## La11Ni4In9 (Cmmm)
DFT (r2SCAN) results
volume of the unit cell (48 atoms): 1307 Å³

## BaMg2Ag4 (I4/mmm)
PET-OMAD-S (machine-learned potential) results
volume of the unit cell: 302.5 Å³
number of atoms in the cell: 14
volume per atom: 21.61 Å³

## RhAuSn3 (R3m)
DFT (r2SCAN) results
volume of the unit cell (hexagonal axes, Z = 3): 331.1 Å³

## NaCaSb (F-43m)
PBEsol+D3 results
volume of the unit cell (12 atoms): 381.2 Å³

## Ta3Ti3N4 (P4mm)
r2SCAN+SOC results
volume of the unit cell (10 atoms): 117.5 Å³
volume per atom: 11.75 Å³

## LaSb3S6 (P21/m)
DFT (r2SCAN) results
volume of the unit cell: 531.0 Å³
number of atoms in the cell: 20

## CsK3Ag4Ti2Te8 (Amm2)
DFT (PBEsol) results
volume of the unit cell: 1164 Å³
number of atoms in the cell: 36
volume per atom: 32.32 Å³

## Sc2Co3PtAg2 (Fmmm)
DFT (PBEsol) results
volume of the unit cell (Z = 4): 461.0 Å³

## CaLa3Cd4Si4 (C2/m)
DFT (r2SCAN) results
volume of the unit cell: 595.7 Å³
number of formula units Z: 2
volume per atom: 24.82 Å³

## CdZn2S2Te (P3m1)
Stillinger-Weber (force field) results
volume of the unit cell: 146.6 Å³
number of formula units Z: 1

## YNb (Pm-3m)
DFT (r2SCAN) results
volume of the unit cell (Z = 1): 47.23 Å³
volume per atom: 23.61 Å³

## MoMn3As3 (C2/m)
r2SCAN+rVV10 results
volume of the unit cell: 451.1 Å³
number of atoms in the cell: 28

## MgGa2O4 (Cmcm)
r2SCAN+D4 results
volume of the unit cell (Z = 4): 260.1 Å³

## Nb8Pd (I4/mmm)
DFT (PBEsol) results
volume of the unit cell (18 atoms): 309.8 Å³

## Ti3Cu3Sb4 (Cmcm)
r2SCAN+rVV10 results
volume of the unit cell: 739.6 Å³
number of formula units Z: 4

## ZrNiAl (P-62m)
SevenNet-0 (machine-learned potential) results
volume of the unit cell: 145.0 Å³
number of atoms in the cell: 9
volume per atom: 16.11 Å³

## Al4As3Sb (P-4m2)
DFT (r2SCAN) results
volume of the unit cell: 195.4 Å³
number of formula units Z: 1
volume per atom: 24.42 Å³

## rocksalt ScS
DFT (r2SCAN) results
volume of the unit cell (8 atoms): 141.2 Å³
volume per atom: 17.66 Å³

## L12 VCo3
PET-MAD-S 1.6 (machine-learned potential) results
volume of the unit cell (4 atoms): 42.11 Å³
volume per atom: 10.53 Å³

## Cu2CdSiSeS3 (P1)
SevenNet-l3i5 (machine-learned potential) results
volume of the unit cell (8 atoms): 164.0 Å³

## Be2C (P6_3mc)
r2SCANh results
volume of the unit cell (Z = 20): 403.2 Å³

## TiMoRe2 (Fm-3m)
DFT (r2SCAN) results
volume of the unit cell (16 atoms): 241.0 Å³

## defect chalcopyrite ZnGa2Se4
DFT (PBE) results
volume of the unit cell: 350.8 Å³
number of atoms in the cell: 14
volume per atom: 25.06 Å³

## Ba2LaTi3O8 (P4/mmm)
DFT (PBE) results
volume of the unit cell: 190.6 Å³
number of atoms in the cell: 14